First-principles data

B$_6$P$_5$N (P31m) / PET-MAD-S 1.6 (machine-learned potential) / cell volume V (Z = 1) 127.5 Å³
V$_{10}$In$_6$C (P-31m) / r²SCAN / cell volume V (Z = 1) 287.0 Å³ / volume per atom 16.88 Å³
Al$_5$P$_4$As (R3m) / GFN1-xTB (tight binding) / cell volume V (hexagonal axes) 644.1 Å³ / number of formula units Z 3
ScHfPS$_2$ (P3m1) / r²SCAN / cell volume V 110.6 Å³ / number of atoms in the cell 5
Ti2N2IBr (Cmcm) / r2SCAN+D4 / cell volume V 484.8 Å³ / number of formula units Z 4
ScSbO$_4$ (P2/c) / r²SCAN / cell volume V 139.9 Å³ / number of formula units Z 2
SrPbTi$_2$O$_6$ (P4/mmm) / SevenNet-0 (machine-learned potential) / cell volume V 123.9 Å³ / number of atoms in the cell 10
Al$_4$CO$_4$ (aluminum tetraoxycarbide) (Cmc2$_1$) / r2SCAN+rVV10 / cell volume V 443.9 Å³ / number of atoms in the cell 36
hcp scandium (P6$_3$/mmc) / B3LYP / cell volume V 50.22 Å³ / number of atoms in the cell 2
MgAuGa (F-43m) / optB88-vdW / cell volume V 244.9 Å³ / number of formula units Z 4
Ca$_2$Rh$_3$Co$_2$B$_4$ (Fmmm) / GGA-PBEsol / cell volume V 546.3 Å³ / number of atoms in the cell 44
W$_2$PO$_8$F (C2) / HSE06+D3 / cell volume V 666.7 Å³ / number of atoms in the cell 48
Hf$_3$C$_2$F (P-3m1) / LDA / cell volume V 75.49 Å³ / number of formula units Z 1
GaAl3O6 (Cm) / MACE-MPA-0 (machine-learned potential) / cell volume V 198.2 Å³ / number of formula units Z 2
LiLuNiSn (F-43m) / LDA / cell volume V 249.1 Å³ / number of formula units Z 4
HfTe (P-6m2) / SCAN / cell volume V 45.66 Å³ / number of atoms in the cell 2